Simulation summary

## Mn3LiC (space group Pm-3m)
MS-PBEl results
remark: other calculations of this phase find no net moment
total spin moment: 8.15 μB per formula unit

## ZnPtRhV (space group I-4m2)
r2SCAN results
remark: another spin order may be lower
total spin moment: 0.94 μB per formula unit

## ThTeS (space group R3m)
HSE06+D3 results
total spin moment: 0.00 μB per formula unit

## SnVZrSe6 (space group Cm)
rVV10 results
remark: another spin order may be lower
total spin moment: 1.02 μB per formula unit